DFT results

Compound  Symmetry  Method  Remark  Net moment [μB/formula unit]
SrS4O13  C2/c  r2SCAN+rVV10  -  0.00
Bi2 Cu2 O5  C2/m  r2SCAN+rVV10  -  0.00
Pt2Ni  P-3m1  PBEsol  other calculations of this phase find no net moment  1.41
InFeTa2O8  Cm  HSE06  another spin order may be lower  5.00
P5 Y1  P2₁/m  r2SCAN  -  0.00
Co4 Ni1 Pt1  P6̄m2  PBEsol  another spin order may be lower  7.82
PdCrO2  R-3m  LAK  in its own antiferromagnetic order  0.00
Co1 Mn6 Ru5  Immm  r2SCAN  -  19.77
Br4 Ge1 I2 Zn1  C2/c  r2SCAN  -  0.00
SrB2O4  Pbcn  r2SCAN  -  0.00
Na1 S6 Th2  Pmm2  r2SCAN+rVV10  -  0.00
Ce3 Mn1 Rb4 S8  R3̄m  r2SCAN+rVV10  -  5.66